intermetallic AgAu<sub>3</sub>Zn<sub>6</sub> in #11 by r²SCAN → E<sub>hull</sub> 24 meV atom⁻¹, crystal binding energy relative to isolated atoms 2.35 eV atom⁻¹, electronic density of states at the Fermi level N(E<sub>F</sub>) 0.24 per eV per atom, unrenormalized Sommerfeld coefficient γ<sub>0</sub> 5.6 mJ/(mol K²), ρ<sub>calc</sub> 11.81 g/cc, E<sub>form</sub> (SOC) -0.166 eV atom⁻¹
CeAs (cerium arsenide) in #225 by r2SCAN+rVV10 → E<sub>hull</sub> 0.0 meV atom⁻¹, crystal binding energy relative to isolated atoms 5.42 eV atom⁻¹, electronic density of states at the Fermi level N(E<sub>F</sub>) 0.92 per eV per atom, unrenormalized Sommerfeld coefficient γ<sub>0</sub> 4.32 mJ/(mol K²), ρ<sub>calc</sub> 6.44 g/cc; vs experiment: cohesive energy 247 kcal/mol (six-coordinate structure)
intermetallic LaMg<sub>3</sub>Ni in #11 by r²SCAN → E<sub>hull</sub> 34 meV atom⁻¹, crystal binding energy relative to isolated atoms 2.89 eV atom⁻¹, electronic density of states at the Fermi level N(E<sub>F</sub>) 0.49 per eV per atom, unrenormalized Sommerfeld coefficient γ<sub>0</sub> 5.80 mJ/(mol K²), ρ<sub>calc</sub> 3.96 g/cc
nickel iron chromium sulfide NiFeCr<sub>4</sub>S<sub>8</sub> in #216 by r²SCAN → E<sub>hull</sub> 0.0 meV atom⁻¹, crystal binding energy relative to isolated atoms 4.27 eV atom⁻¹, electronic density of states at the Fermi level N(E<sub>F</sub>) 0.07 per eV per atom, unrenormalized Sommerfeld coefficient γ<sub>0</sub> 2.2 mJ/(mol K²), ρ<sub>calc</sub> 3.98 g/cc
intermetallic CaPd<sub>6</sub>Sn in #187 by r²SCAN → E<sub>hull</sub> 36 meV atom⁻¹, crystal binding energy relative to isolated atoms 4.24 eV atom⁻¹, electronic density of states at the Fermi level N(E<sub>F</sub>) 0.26 per eV per atom, unrenormalized Sommerfeld coefficient γ<sub>0</sub> 4.88 mJ/(mol K²), ρ<sub>calc</sub> 10.03 g/cc, E<sub>form</sub> (SOC) -0.494 eV atom⁻¹
intermetallic TiTaZn in #67 by r²SCAN → E<sub>hull</sub> 121 meV atom⁻¹, crystal binding energy relative to isolated atoms 4.76 eV atom⁻¹, electronic density of states at the Fermi level N(E<sub>F</sub>) 0.85 per eV per atom, unrenormalized Sommerfeld coefficient γ<sub>0</sub> 5.97 mJ/(mol K²), ρ<sub>calc</sub> 9.88 g/cc, E<sub>form</sub> (SOC) -0.058 eV atom⁻¹
U<sub>4</sub>PS<sub>3</sub> in #166 by r²SCAN → E<sub>hull</sub> 2 meV atom⁻¹, crystal binding energy relative to isolated atoms 5.94 eV atom⁻¹, electronic density of states at the Fermi level N(E<sub>F</sub>) 0.85 per eV per atom, unrenormalized Sommerfeld coefficient γ<sub>0</sub> 16.08 mJ/(mol K²), ρ<sub>calc</sub> 10.24 g/cc, E<sub>form</sub> (SOC) -1.677 eV atom⁻¹
Pt<sub>6</sub>In<sub>2</sub>BP in #107 by r²SCAN → E<sub>hull</sub> 78 meV atom⁻¹, crystal binding energy relative to isolated atoms 5.29 eV atom⁻¹, electronic density of states at the Fermi level N(E<sub>F</sub>) 0.29 per eV per atom, unrenormalized Sommerfeld coefficient γ<sub>0</sub> 6.9 mJ/(mol K²), ρ<sub>calc</sub> 13.98 g/cc, E<sub>form</sub> (SOC) -0.400 eV atom⁻¹
Co5In6 in Immm by r²SCAN → E<sub>hull</sub> 155 meV atom⁻¹, crystal binding energy relative to isolated atoms 3.31 eV atom⁻¹, electronic density of states at the Fermi level N(E<sub>F</sub>) 0.41 per eV per atom, unrenormalized Sommerfeld coefficient γ<sub>0</sub> 10.7 mJ/(mol K²), ρ<sub>calc</sub> 9.05 g/cc
intermetallic Mg<sub>4</sub>Rh in #87 by r²SCAN → E<sub>hull</sub> 9 meV atom⁻¹, crystal binding energy relative to isolated atoms 2.74 eV atom⁻¹, electronic density of states at the Fermi level N(E<sub>F</sub>) 0.32 per eV per atom, unrenormalized Sommerfeld coefficient γ<sub>0</sub> 3.75 mJ/(mol K²), ρ<sub>calc</sub> 3.51 g/cc
SrY2Mg in P4mm by r²SCAN → E<sub>hull</sub> 99 meV atom⁻¹, crystal binding energy relative to isolated atoms 2.89 eV atom⁻¹, electronic density of states at the Fermi level N(E<sub>F</sub>) 0.94 per eV per atom, unrenormalized Sommerfeld coefficient γ<sub>0</sub> 8.88 mJ/(mol K²), ρ<sub>calc</sub> 3.42 g/cc
yttrium bismuth tungsten oxide Y<sub>2</sub>BiWO<sub>8</sub> in #65 by r²SCAN → E<sub>hull</sub> 131 meV atom⁻¹, crystal binding energy relative to isolated atoms 6.07 eV atom⁻¹, electronic density of states at the Fermi level N(E<sub>F</sub>) 0.15 per eV per atom, unrenormalized Sommerfeld coefficient γ<sub>0</sub> 4.3 mJ/(mol K²), ρ<sub>calc</sub> 6.91 g/cc, E<sub>form</sub> (SOC) -2.588 eV atom⁻¹
magnesium ruthenium oxide MgRu<sub>2</sub>O<sub>6</sub> in #150 by r²SCAN → E<sub>hull</sub> 52 meV atom⁻¹, crystal binding energy relative to isolated atoms 4.96 eV atom⁻¹, electronic density of states at the Fermi level N(E<sub>F</sub>) 0.07 per eV per atom, unrenormalized Sommerfeld coefficient γ<sub>0</sub> 1.62 mJ/(mol K²), ρ<sub>calc</sub> 5.87 g/cc
intermetallic YIrSn<sub>3</sub> in #107 by r²SCAN → E<sub>hull</sub> 209 meV atom⁻¹, crystal binding energy relative to isolated atoms 4.60 eV atom⁻¹, electronic density of states at the Fermi level N(E<sub>F</sub>) 0.27 per eV per atom, unrenormalized Sommerfeld coefficient γ<sub>0</sub> 3.20 mJ/(mol K²), ρ<sub>calc</sub> 8.62 g/cc, E<sub>form</sub> (SOC) -0.391 eV atom⁻¹
HfPdIn in P-62m by r²SCAN → E<sub>hull</sub> 9 meV atom⁻¹, crystal binding energy relative to isolated atoms 4.89 eV atom⁻¹, electronic density of states at the Fermi level N(E<sub>F</sub>) 0.37 per eV per atom, unrenormalized Sommerfeld coefficient γ<sub>0</sub> 2.64 mJ/(mol K²), ρ<sub>calc</sub> 11.62 g/cc, E<sub>form</sub> (SOC) -0.601 eV atom⁻¹
CaPd3Bi in Imma by r²SCAN → E<sub>hull</sub> 75 meV atom⁻¹, crystal binding energy relative to isolated atoms 3.82 eV atom⁻¹, electronic density of states at the Fermi level N(E<sub>F</sub>) 0.33 per eV per atom, unrenormalized Sommerfeld coefficient γ<sub>0</sub> 3.95 mJ/(mol K²), ρ<sub>calc</sub> 9.21 g/cc, E<sub>form</sub> (SOC) -0.460 eV atom⁻¹